[r²SCAN] BaCa₃Pd in Cm: plasma energy ħω_p = 2.02 eV, RMS Fermi velocity = 3.00 ×10⁵ m/s, figure of merit ρ_0λ = 38.9 ×10⁻¹⁶ Ω m², smallest principal plasma frequency = 1.77 eV, Drude plasma energy (maximum over directions) = 2.14 eV, product of resistivity and electron mean free path along the most favourable axis = 36.0 ×10⁻¹⁶ Ω m²
[PBEsol] Ga₆SbAs₅ in Cm: volume per atom = 23.9 Å³ per atom
[r²SCAN] ScPt₂In in Fm3̄m: bulk modulus B = 158 GPa
[r²SCAN] Cu6AuGa2 in Immm: Cu–Cu nearest-neighbor distance = 2.44 Å, closest Cu–Ga contact distance = 2.46 Å, closest Cu–Au contact distance = 2.58 Å